Simulation summary

HSE06 hybrid DFT run on NiCoBaP2 [I-4m2, No. 119] finished: density of states within about 0.2 eV of the Fermi level = 0.356 states/eV per atom, spin polarisation near the Fermi level = 30.77 %, shear modulus (Hill average) = 51.71 GPa, Young's modulus (Hill average) = 127.5 GPa, elastic constant C11 = 178.7 GPa, elastic constant C12 = 11.72 GPa
DFT-LDA run on MnNi3Ga2 [P-3m1], (10-10) surface, 10.5 Å film finished: density of states within about 0.2 eV of the Fermi level = 0.619 states/eV per atom, spin polarisation near the Fermi level = -23.16 %, largest spin moment on one atom = 3.626 μB